We ran r2SCAN on Ta<sub>3</sub>Zr (space group #65) and found that its closest Ta–Ta contact distance is 2.81 Å and its closest Zr–Zr contact distance is 2.90 Å. We ran r2SCAN+rVV10 on HgSe<sub>8</sub>Sn<sub>4</sub> (space group #166) and found that its shortest Sn–Se bond length is 2.74 Å and its shortest Hg–Se bond length is 2.82 Å. When CaLaO<sub>6</sub>Ti<sub>2</sub> (space group #7) is calculated with r2SCAN+U, the shortest Ti–O bond length is 1.95 Å, the shortest Ca–O bond length is 2.37 Å and the shortest La–O bond length is 2.40 Å. When BaCuSi (space group #129) is calculated with r2SCAN+rVV10, the shortest Cu–Si bond length is 2.38 Å and the shortest Ba–Si bond length is 3.33 Å. When α-sodamide (space group #70) is calculated with r2SCAN, the shortest N–H bond length is 1.02 Å and the shortest Na–N bond length is 2.41 Å. When CuIrO<sub>5</sub>Sr (space group #15) is calculated with r2SCAN+U, the shortest Cu–O bond length is 1.87 Å, the shortest Ir–O bond length is 1.91 Å and the shortest Sr–O bond length is 2.51 Å. When LiSnCl3 (space group R3c) is calculated with r2SCAN+rVV10, the shortest Li–Cl bond length is 2.46 Å and the shortest Sn–Cl bond length is 2.63 Å. When Cr<sub>4</sub>InNiSe<sub>8</sub> (space group #216) is calculated with r2SCAN, the shortest Ni–Se bond length is 2.40 Å, the shortest Cr–Se bond length is 2.53 Å and the shortest In–Se bond length is 2.56 Å. When C13H8N2O5 (space group P-1) is calculated with r2SCAN+rVV10, the shortest C–H bond length is 1.08 Å, the shortest C–O bond length is 1.22 Å, the shortest O–N bond length is 1.22 Å and the closest C–C contact distance is 1.38 Å. When Ba<sub>2</sub>CdLi<sub>2</sub> (space group #71) is calculated with r2SCAN, the closest Li–Li contact distance is 2.82 Å, the shortest Li–Cd bond length is 3.03 Å and the shortest Li–Ba bond length is 3.66 Å. We ran r2SCAN on HfTiB3 (space group Cmcm) and found that its closest B–B contact distance is 1.75 Å, its shortest Ti–B bond length is 2.41 Å and its shortest Hf–B bond length is 2.45 Å. When Al<sub>9</sub>Ca<sub>2</sub>Ni<sub>3</sub> (space group #15) is calculated with r2SCAN, the shortest Ni–Al bond length is 2.49 Å and the shortest Ca–Al bond length is 2.97 Å. When BaH<sub>3</sub>NaPt (space group #194) is calculated with r2SCAN, the shortest Pt–H bond length is 1.70 Å, the shortest Na–H bond length is 2.37 Å and the shortest Ba–H bond length is 3.03 Å. When CaMg<sub>2</sub>Si<sub>2</sub>Sr (space group #164) is calculated with r2SCAN, the shortest Mg–Si bond length is 2.69 Å, the shortest Ca–Mg bond length is 3.10 Å and the shortest Sr–Si bond length is 3.44 Å. We ran r2SCAN on Au<sub>8</sub>LaNi<sub>4</sub> (space group #139) and found that its shortest Ni–Au bond length is 2.63 Å and its shortest La–Au bond length is 3.05 Å. We ran r2SCAN on Rh3Zn8 (space group C2/m) and found that its shortest Rh–Zn bond length is 2.57 Å and its closest Zn–Zn contact distance is 2.60 Å. We ran r2SCAN+rVV10 on AsCl<sub>6</sub>CsHg (space group #149) and found that its shortest As–Cl bond length is 2.51 Å, its shortest Hg–Cl bond length is 2.67 Å and its shortest Cs–Cl bond length is 3.42 Å. When AgC<sub>5</sub>O<sub>3</sub>NH<sub>4</sub>S (space group #5) is calculated with r2SCAN+rVV10, the shortest C–H bond length is 1.08 Å, the shortest C–N bond length is 1.34 Å, the closest C–C contact distance is 1.38 Å, the shortest O–S bond length is 1.46 Å, the shortest Ag–N bond length is 2.14 Å and the shortest Ag–O bond length is 2.34 Å. We ran r2SCAN on rynersonite (calcium metatantalate) and found that its shortest Ta–O bond length is 1.90 Å and its shortest Ca–O bond length is 2.41 Å. We ran r2SCAN+U on CrH<sub>3</sub>O<sub>3</sub> (space group #148) and found that its shortest O–H bond length is 0.99 Å and its shortest Cr–O bond length is 1.98 Å. We ran r2SCAN+U on GaO<sub>3</sub>V (space group #11) and found that its shortest Ga–O bond length is 1.83 Å and its shortest V–O bond length is 2.03 Å. We ran r2SCAN+rVV10 on Al<sub>2</sub>Cl<sub>8</sub>KTl (space group #148) and found that its shortest Al–Cl bond length is 2.14 Å, its shortest K–Cl bond length is 3.16 Å and its shortest Tl–Cl bond length is 3.38 Å. We ran r2SCAN+U on RbNiPuBr6 (space group P-31c) and found that its shortest Ni–Br bond length is 2.60 Å, its shortest Pu–Br bond length is 2.89 Å and its shortest Rb–Br bond length is 3.44 Å. We ran r2SCAN on AlGaLaZn<sub>2</sub> (space group #44) and found that its shortest Zn–Ga bond length is 2.49 Å, its shortest Zn–Al bond length is 2.56 Å, its closest Zn–Zn contact distance is 2.56 Å and its shortest La–Ga bond length is 3.23 Å.